| Compound | Space group | System | Method | Remark | Result | experiment |
|---|---|---|---|---|---|---|
| P2 S3 | #31 | at a temperature of 600 K | r²SCAN+rVV10 | - | phonon thermal conductivity along the a axis 3.8 W/m-K; lattice thermal conductivity along the b axis 0.47 W/m-K; LTC along the c-axis 1.9 W/m-K | - |
| amorphous Ga2O3 | - | interstitial Ag | HSE06 hybrid DFT | this method missed its lab check; a learned potential made the glass; only 3 of 6 sites gave a value | SD of vertical charge transition level from E_VBM across defect sites (q: -1 → 0) 0.88 eV | - |
| indium tin sulfide (InSnS3) | #162 | - | r²SCAN+D3(BJ) | - | lattice parameter a 6.497 angstrom; c 6.717 angstrom; volumetric mass density 4.459 g/cm3; avg. NN distance r_NN 2.473 angstrom | - |
| Hf1 Nb2 Se5 Te1 | #8 | - | r²SCAN+rVV10 | - | average distance from the Nb site to its 6 nearest neighbors 2.653 angstrom | - |
| Cm2SiI2 | #164 | - | r²SCAN+rVV10 | - | mean Bader volume per curium atom 22.1 Å3; avg. Bader vol. (Si) 31.9 Å3; avg. Bader vol. (I) 45.9 Å3 | - |
| melt-quenched amorphous In-Si-Zn-O (cation ratio In:Si:Zn = 62:19:19) | - | - | r2SCAN meta-GGA | a learned potential made the glass | static dielectric constant 13.416 | - |
| corundum-type Mg4Nb2O9 | - | substitutional Dy impurity at the Mg site, Wyckoff position 4d (1/3, 2/3, 0.31) | r²SCAN with HSE06 band edges | further charges may be stable; 4f levels left out | charge-state transition level (+1/0) referenced to the VBM 4.33 eV; charge-state transition level (+1/0) under the CBM 0.95 eV | - |
| strontium gold sulfide (SrAu2S2) | #141 | S self-interstitial | r²SCAN+rVV10 with HSE06 band edges | further charges may be stable | charge-state transition level (0/-2) referenced to the VBM 2.04 eV; charge-state transition level (0/-2) under the CBM 0.39 eV | - |
| lanthanum gold nitride (La4Au2N) | #139 | - | r2SCAN meta-GGA | - | CIELAB lightness 78; CIE a* 1; CIELAB yellow-blue coordinate b* 9; colour coordinate C* (CIELAB) 9 | - |
| RuTa3 intermetallic | #11 | - | DFT (PBEsol) | doubtful: it relaxed to a cell whose proportions differ from the given one's by over 8% | formation enthalpy -0.19 eV/atom | - |
| magnesium aluminum silicide (MgAl2Si2) | #164 | - | r2SCAN meta-GGA | - | electron-phonon resistivity at 300 K 72.0 micro-ohm cm | - |
| C16H13Cl2FN2OS | #2 | - | r²SCAN+rVV10 | - | hole effective mass at 18° from [110] 4.7 m0; hole effective mass at 30° from [1−10] 11 m0; hole effective mass at 8° from [011] 30 m0 | - |
| scandium aluminum indium silicide (Sc4AlInSi4) | #83 | - | r2SCAN meta-GGA | - | lattice parameter a 6.724 angstrom; c 3.985 angstrom; volumetric mass density 4.000 g/cm3; avg. NN distance r_NN 2.576 angstrom; shortest bond length from Al to its first coordination sphere 2.578 angstrom; maximum first-shell bond length around aluminum 2.578 angstrom | - |
| dysprosium gold silicide (DyAu2Si2) | #139 | - | r2SCAN meta-GGA | - | ε_2^inter(3 eV) 18; ε_2^inter(5 eV) 7.1 | - |
| scandium oxide (Sc2O3) | #194 | - | HSE06 hybrid DFT | - | computed electronic band gap 4.73 eV | Sc2O3 (bixbyite, Ia-3): band gap = 6.3 eV |
| rubidium lithium titanium chloride (RbLiTiCl6) | #149 | - | r²SCAN+rVV10 | - | hole eff. mass (ab plane) 8.3 m0; c-axis hole mass m_h,c 50 m0 | - |